Calculated properties

[r2SCAN meta-GGA] Cd₅HgS₄Te₂ [P3m1]: cell volume V = 342.7 Å³, number of atoms in the cell = 12, volume per atom = 28.56 Å³
[r2SCANh] VTcO₄ [I4₁md]: unit cell volume (24 atoms) = 248.4 Å³
[PET-OMat-S (machine-learned potential)] Cs₂PtC₂ [P3̄m1]: cell volume = 150.1 Å³, number of formula units Z = 1
[r2SCAN meta-GGA] Hf₂NiN [Cmcm]: cell volume V = 223.0 Å³, number of formula units Z = 4